Computed values

At the WC level, BaGa2B2O7 [R32] shows a volume of the unit cell (hexagonal axes, Z = 3) of 577.0 Å³.
At the PET-OMAD-S (machine-learned potential) level, orthorhombic YScAlN3 [#44] shows a volume of the unit cell (Z = 2) of 136.7 Å³.
According to vdW-DF-C09, tetragonal BaZnSbF [#129] has a volume of the unit cell (8 atoms) of 183.3 Å³.
At the rVV10 level, 1T-tantalum ditelluride [#164] shows a volume of the unit cell (Z = 1) of 84.48 Å³.
According to r2SCAN+rVV10, ZrNbMo4 [P-3m1] has a volume of the unit cell (Z = 1) of 100.0 Å³.
At the DFT-r2SCAN level, monoclinic FrAu3Se2 [#12] shows a volume of the unit cell of 387.1 Å³, a number of formula units Z of 2 and a volume per atom of 32.26 Å³.
At the PET-OMat-S (machine-learned potential) level, tetragonal CaPd2As2 [#139] shows a volume of the unit cell (Z = 2) of 194.7 Å³ and a volume per atom of 19.47 Å³.
At the DFT-PBEsol level, rutile (titanium dioxide) shows a volume of the unit cell (Z = 2) of 62.06 Å³.
According to DFT-r2SCAN, monoclinic ordered NiSn0.25Si0.75 [#6] has a volume of the unit cell (8 atoms) of 105.0 Å³.
At the DFT-PBEsol level, orthorhombic SiO2 (silica) [#64] shows a volume of the unit cell of 837.9 Å³ and a number of atoms in the cell of 48.
According to vdW-DF, orthorhombic Se (selenium) [#63] has a volume of the unit cell (8 atoms) of 281.9 Å³.
At the DFT-r2SCAN level, rhombohedral Pt4GeTe5 [#166] shows a volume of the unit cell (hexagonal axes) of 660.2 Å³ and a number of formula units Z of 3.
At the r2SCAN+rVV10 level, cubic BaCeO3 (barium cerate) [#221] shows a volume of the unit cell of 86.90 Å³ and a number of formula units Z of 1.
According to r2SCAN+rVV10, triclinic RbCeCuBr6 [#2] has a volume of the unit cell of 642.6 Å³ and a number of atoms in the cell of 18.
At the MS-PBEl level, orthorhombic Nb2MoO8 [#35] shows a volume of the unit cell (Z = 2) of 315.4 Å³.
According to OFR2, tetragonal YIrSi3 [#107] has a volume of the unit cell of 169.4 Å³, a number of formula units Z of 2 and a volume per atom of 16.94 Å³.